## WMo3Se8 [P-6m2]
PBEsol+DMFT results
calculated electronic band gap: 0.86 eV

## Li2BiS3 [P-1]
r2SCAN results
mean atomic volume: 21.8 Å³ per atom